{"formula": "scheelite ZrGeO4", "xc": "r²SCAN+D3", "volume of the unit cell [Å³]": 249.6, "number of formula units Z": 4}
{"formula": "Eu2O2(SO4)", "sg": "C2/c", "xc": "r²SCAN0", "volume of the unit cell [Å³]": 440.6, "number of formula units Z": 4, "volume per atom [Å³]": 12.24}
{"formula": "WZr2Ge6", "sg": "C222, no. 21", "xc": "GGA-PBEsol", "volume of the unit cell (Z = 2) [Å³]": 298.6, "volume per atom [Å³]": 16.59}
{"formula": "BaGaPbH", "sg": "P3m1", "xc": "r²SCAN+rVV10", "volume of the unit cell (Z = 1) [Å³]": 98.56}
{"formula": "SmAu4Tl2", "sg": "I4/mmm", "xc": "r²SCAN", "volume of the unit cell (14 atoms) [Å³]": 308.8}
{"formula": "Ni7MgAs2", "sg": "I4/mmm, no. 139", "xc": "r²SCAN", "volume of the unit cell [Å³]": 252.0, "number of atoms in the cell": 20}
{"formula": "TiSrO3", "sg": "P4mm, no. 99", "xc": "GGA-PBEsol", "volume of the unit cell [Å³]": 59.21, "number of formula units Z": 1, "volume per atom [Å³]": 11.84}
{"formula": "Al3Mo2", "sg": "C2/m, no. 12", "xc": "HSE06", "volume of the unit cell (10 atoms) [Å³]": 149.5, "volume per atom [Å³]": 14.95}